Calculations on GdMoO$_{5}$ (#14) with r2SCAN (remark: the magnetic order is undecided) yield a net moment per formula unit of 0.00 μB. With r2SCAN+rVV10, we obtain for Ni$_{3}$Bi$_{2}$S$_{2}$ (#12) a net moment per formula unit of 0.00 μB. With r2SCAN, we obtain for LiTaO2 (R3m) a net moment per formula unit of 0.00 μB. With LDA, we obtain for CoNi6Ga (P4/mmm) a net moment per formula unit of 4.27 μB. Calculations on SrCaTi$_{2}$F$_{10}$ (#5) with PBEsol (remark: another spin order may be lower) yield a net moment per formula unit of 2.00 μB. With r2SCAN, we obtain for AgCoAlF6 (P321) (remark: another spin order may be lower) a net moment per formula unit of 3.00 μB. Calculations on Cr$_{9}$CoB$_{6}$ (#87) with r2SCAN yield a net moment per formula unit of 0.00 μB. With r2SCAN, we obtain for Na2NiN (P-3m1) a net moment per formula unit of 0.00 μB. With MS2, we obtain for manganese metasilicate (MnSiO$_{3}$) (#148) a net moment per formula unit of 0.00 μB. With r2SCAN+U, we obtain for K$_{2}$LiNi$_{3}$O$_{8}$ (#6) (remark: the magnetic order is undecided) a net moment per formula unit of 1.00 μB. With r2SCAN, we obtain for MgNi$_{9}$Al$_{2}$ (#123) a net moment per formula unit of 3.18 μB. With r2SCAN+U, we obtain for Sr2ZnCoO4 (P21/m) a net moment per formula unit of 0.00 μB. Calculations on Co$_{2}$BiSbO$_{6}$ (#148) with HSE06 (remark: another spin order may be lower) yield a net moment per formula unit of 6.0 μB. With r2SCAN, we obtain for PbPa$_{2}$NpO$_{8}$ (#119) a net moment per formula unit of 3.0 μB. With r2SCAN+U, we obtain for MnSe2O7 (R-3) a net moment per formula unit of 0.00 μB. With r2SCAN, we obtain for Cs3Ag2AuSb2 (C2/m) a net moment per formula unit of 0.00 μB. Calculations on Sr$_{5}$As$_{2}$S$_{2}$ (#63) with r2SCAN yield a net moment per formula unit of 0.00 μB. With r2SCAN+U, we obtain for Li$_{6}$Mn$_{15}$O$_{32}$ (#12) a net moment per formula unit of 35.00 μB. With r2SCAN+rVV10, we obtain for full-Heusler Ni$_{2}$ZrSn a net moment per formula unit of 0.00 μB. With r2SCAN, we obtain for La2PtCu3 (Imm2) a net moment per formula unit of 0.00 μB. Calculations on Ti6Rh5Cu (Immm) with r2SCAN yield a net moment per formula unit of 0.00 μB. With r2SCAN+rVV10, we obtain for FeSbTe (#14) a net moment per formula unit of 0.00 μB. Calculations on CuTeSCl (#14) with r2SCAN+rVV10 yield a net moment per formula unit of 0.00 μB. With HSE06, we obtain for Cr$_{2}$Se$_{3}$S (#8) (remark: doubtful: the cells may be in different spin or electronic states, so their differences needn't come from the stated change) a net moment per formula unit of 0.00 μB. With r2SCAN+rVV10, we obtain for YMg$_{3}$Pd$_{4}$GeSb$_{3}$ (#215) a net moment per formula unit of 0.00 μB. With HSE06, we obtain for Pt$_{3}$HfO$_{8}$ (#10) a net moment per formula unit of 0.00 μB. With PBEsol, we obtain for Mo2CoNi (I4/mmm) a net moment per formula unit of 0.47 μB. Calculations on YC (P21/c) with r2SCAN+rVV10 yield a net moment per formula unit of 0.00 μB. With r2SCAN, we obtain for PtNi$_{5}$ (#47) (remark: another spin order may be lower) a net moment per formula unit of 4.18 μB. Calculations on CoWO4·H2O (#15) with r2SCAN+U yield a net moment per formula unit of 0.00 μB. Calculations on Cu$_{2}$ZnMnTe$_{4}$ (#121) with r2SCAN+rVV10 yield a net moment per formula unit of 3.14 μB. Calculations on Cs$_{6}$VCl$_{8}$ (#225) with r2SCAN+U+rVV10 yield a net moment per formula unit of 3.0 μB.